Simulation summary

DFT-r2SCAN run on V5CuB6 (Amm2) finished: modulus of rigidity (G) = 211 GPa, elastic modulus (E) = 501 GPa
DFT-r2SCAN run on HfNb (Imma) finished: modulus of rigidity (G) = 41 GPa, elastic modulus (E) = 111 GPa
DFT-r2SCAN run on VAs2 (C2/m) finished: modulus of rigidity (G) = 102 GPa, elastic modulus (E) = 242 GPa
DFT-r2SCAN run on MnPd4Pt (Cmmm) finished: modulus of rigidity (G) = 69.0 GPa, elastic modulus (E) = 184 GPa, ν = 0.33, ρ = 12.5 g/cc, bulk modulus under hydrostatic loading = 183 GPa, universal anisotropy index (5G_V/GR + KV/KR − 6) = 0.88
DFT-r2SCAN run on Y8IrIn3 (P63mc) finished: modulus of rigidity (G) = 31.9 GPa, elastic modulus (E) = 80.6 GPa, ν = 0.26, ρ = 6.19 g/cc, bulk modulus under hydrostatic loading = 55.2 GPa, universal anisotropy index (5G_V/GR + KV/KR − 6) = 0.34
DFT-r2SCAN run on Hf3ZrZnGa11 (P4mm) finished: modulus of rigidity (G) = 74 GPa, elastic modulus (E) = 182 GPa
DFT-r2SCAN run on CuAgIn (Ima2) finished: modulus of rigidity (G) = 32.0 GPa, elastic modulus (E) = 86.0 GPa, ν = 0.35, ρ = 9.22 g/cc, bulk modulus under hydrostatic loading = 93.0 GPa, universal anisotropy index (5G_V/GR + KV/KR − 6) = 1.3
DFT-r2SCAN run on RhPt8 (I4/mmm) finished: modulus of rigidity (G) = 79.9 GPa, elastic modulus (E) = 217 GPa, ν = 0.36, ρ = 20.2 g/cc, bulk modulus under hydrostatic loading = 256 GPa, universal anisotropy index (5G_V/GR + KV/KR − 6) = 0.54
DFT-r2SCAN run on Hf2Mn3Ga (R-3m) finished: modulus of rigidity (G) = 85.7 GPa, elastic modulus (E) = 200 GPa, ν = 0.17, ρ = 10.1 g/cc, bulk modulus under hydrostatic loading = 100 GPa, universal anisotropy index (5G_V/GR + KV/KR − 6) = 0.06
DFT-r2SCAN run on Al2Ti5N3 (R-3m) finished: modulus of rigidity (G) = 132 GPa, elastic modulus (E) = 320 GPa
r2SCAN+rVV10 run on C14H14CuN4O6 (P-1) finished: modulus of rigidity (G) = 7.2 GPa, elastic modulus (E) = 18.8 GPa, ν = 0.31, ρ = 1.74 g/cc, bulk modulus under hydrostatic loading = 12.1 GPa, universal anisotropy index (5G_V/GR + KV/KR − 6) = 12
DFT-r2SCAN run on TiRu6Ga5 (Cmmm) finished: modulus of rigidity (G) = 106 GPa, elastic modulus (E) = 275 GPa
r2SCAN+rVV10 run on HgZn2Te3 (Imm2) finished: modulus of rigidity (G) = 21 GPa, elastic modulus (E) = 54 GPa
DFT-r2SCAN run on Y3Ni6Si5 (Immm) finished: modulus of rigidity (G) = 61 GPa, elastic modulus (E) = 160 GPa
DFT-r2SCAN run on IrAgZn2 (P4/mmm) finished: modulus of rigidity (G) = 50.1 GPa, elastic modulus (E) = 135 GPa, ν = 0.34, ρ = 12.3 g/cc, bulk modulus under hydrostatic loading = 139 GPa, universal anisotropy index (5G_V/GR + KV/KR − 6) = 3.5
DFT-r2SCAN run on MgZnS2 (Pna2_1) finished: modulus of rigidity (G) = 26 GPa, elastic modulus (E) = 70 GPa